Simulation summary

With MACE-MPA-0 (machine-learned potential), we obtain for tetragonal ScSi2TaO8 in I-4m2, No. 119 a volume of the conventional unit cell of 258.1 Å³ and a number of formula units Z of 2.
Calculations on rhombohedral In7N4P3 in R3m, No. 160 with PET-MAD-S 1.6 (machine-learned potential) yield a volume of the conventional unit cell (hexagonal axes, Z = 3) of 818.5 Å³.
Calculations on rhombohedral GdNiO2 in R-3m, No. 166 with GGA-PBEsol yield a volume of the conventional unit cell (hexagonal axes, 12 atoms) of 186.7 Å³ and a volume per atom of 15.56 Å³.
With GGA-PBE, we obtain for cubic MoAg in Pm-3m, No. 221 a volume of the conventional unit cell of 33.42 Å³ and a number of atoms in the cell of 2.
Calculations on orthorhombic Ge2Sb2O in Cmc2_1, No. 36 with optB86b-vdW (remark: doubtful: it relaxed to a cell whose proportions differ from the given one's by over 8%) yield a volume of the conventional unit cell of 478.4 Å³ and a number of atoms in the cell of 20.
Calculations on orthorhombic Pb2Mg6Se4Te3S in Fmm2, No. 42 with PET-OMat-S (machine-learned potential) yield a volume of the conventional unit cell (64 atoms) of 2054 Å³ and a volume per atom of 32.10 Å³.
Calculations on monoclinic BaP2 in P2_1/c, No. 14 with r²SCAN yield a volume of the conventional unit cell (18 atoms) of 489.4 Å³ and a volume per atom of 27.19 Å³.
With PET-OMat-S (machine-learned potential), we obtain for Co2CSe in Pmn21 a volume of the conventional unit cell (Z = 2) of 96.72 Å³ and a volume per atom of 12.09 Å³.
With r²SCAN, we obtain for Mn2Ir4HgGe in R-3m a volume of the conventional unit cell (hexagonal axes) of 353.7 Å³, a number of atoms in the cell of 24 and a volume per atom of 14.74 Å³.
With r²SCAN, we obtain for hexagonal CaPd2Zn3 in P6/mmm, No. 191 a volume of the conventional unit cell of 103.6 Å³, a number of formula units Z of 1 and a volume per atom of 17.27 Å³.
With HISS, we obtain for HfCoPt2 in P4/mmm (remark: doubtful) a volume of the conventional unit cell (Z = 1) of 61.23 Å³.
With GGA-PBE, we obtain for cubic ZnPtAgGa in F-43m, No. 216 a volume of the conventional unit cell (Z = 4) of 254.1 Å³ and a volume per atom of 15.88 Å³.
With SevenNet-0 (machine-learned potential), we obtain for Ba2CuAgN in P4/mmm a volume of the conventional unit cell of 130.3 Å³ and a number of atoms in the cell of 5.
With GGA-PBE, we obtain for trigonal Zn2NiO3 in P-3m1, No. 164 a volume of the conventional unit cell of 59.25 Å³ and a number of formula units Z of 1.
Calculations on rhombohedral Hf4TaC5 in R-3m, No. 166 with GGA-PBE yield a volume of the conventional unit cell (hexagonal axes, 30 atoms) of 367.4 Å³ and a volume per atom of 12.25 Å³.
Calculations on monoclinic Ba2CaTaS6 in C2/m, No. 12 with r²SCAN+D3(BJ)-ATM yield a volume of the conventional unit cell of 509.7 Å³ and a number of atoms in the cell of 20.
Calculations on cubic Mg2NiAg in Fm-3m, No. 225 with LDA yield a volume of the conventional unit cell of 240.0 Å³ and a number of atoms in the cell of 16.
Calculations on Pb2Ge3C in P3m1 with MACE-MPA-0 (machine-learned potential) yield a volume of the conventional unit cell of 148.6 Å³, a number of formula units Z of 1 and a volume per atom of 24.77 Å³.
With r²SCAN, we obtain for trigonal CaLaPd2Ga2 in P-3m1, No. 164 a volume of the conventional unit cell (6 atoms) of 132.1 Å³.
Calculations on orthorhombic SrCa2Rh in Cmcm, No. 63 with r²SCAN yield a volume of the conventional unit cell of 513.8 Å³ and a number of atoms in the cell of 16.
With PET-MAD-S 1.6 (machine-learned potential), we obtain for rhombohedral cesium strontium fluoride in R-3c, No. 167 a volume of the conventional unit cell (hexagonal axes, Z = 6) of 645.6 Å³.
Calculations on orthorhombic BaIn2Te4 in Cccm, No. 66 with HSE06 yield a volume of the conventional unit cell of 1086 Å³, a number of formula units Z of 4 and a volume per atom of 38.78 Å³.
With MACE-MPA-0+D3(BJ) (machine-learned potential), we obtain for monoclinic CH3BCl5NSi in P2_1/m, No. 11 a volume of the conventional unit cell of 451.7 Å³, a number of atoms in the cell of 24 and a volume per atom of 18.82 Å³.
Calculations on monoclinic disodium octaborate in P2_1/c, No. 14 with r²SCAN+rVV10 yield a volume of the conventional unit cell (92 atoms) of 931.0 Å³.